compound  symmetry  system  functional  remark  result
Ta₄Pt₅Ga₄  P-43m  -  DFT (r2SCAN)  -  magnetic moment per atom 0.00 μ_B/atom
MnSeS  R3m  -  r²SCAN+rVV10  -  NN Mn–S separation 2.35 Å; NN Mn–Se separation 2.46 Å
MgZnSi2Sb3P  P1  +1.6% uniaxial strain along [001], other dimensions held  PET-MAD-S 1.6+D3(BJ) (machine-learned potential)  without LO-TO splitting  ω_max(Γ) 420 1/cm
TbAg(C₂O₄)(SO₄)·H₂O  C2/m  -  r²SCAN+rVV10  -  number of electrons in occupied 2p states per C atom 1.9; DOS-weighted average of E − E_VBM over occupied C 2p states -7.21 eV; number of electrons in occupied 3p states per S atom 1.2; DOS-weighted average of E − E_VBM over occupied S 3p states -6.90 eV; number of electrons in occupied 2p states per O atom 4.8; DOS-weighted average of E − E_VBM over occupied O 2p states -3.98 eV
Ti₂AuGa₂  P4/mbm  -  DFT (r2SCAN)  -  elastic constant C11 259 GPa; elastic constant C12 92.3 GPa; elastic constant C13 88.2 GPa; elastic constant C33 181 GPa; elastic constant C44 101 GPa; elastic constant C66 91.8 GPa
FeRhPdPt  I-4m2  -  DFT (r2SCAN)  -  calculated energy gap including spin-orbit interaction 0.00 eV
Ni(VO)2(PO4)2·4H2O  I4/m  -  r²SCAN+U  -  K/G 2.30; longitudinal sound velocity vL 6.58 km/s; shear sound velocity 3.45 km/s; vm 3.86 km/s; T_Debye 541 K; κ_min 1.7 W/(m·K)
Sr₂ZnRhO₆  I4/m  -  DFT (r2SCAN)  -  mean Rh spin magnetic moment including the spin polarization it induces 2.88 μB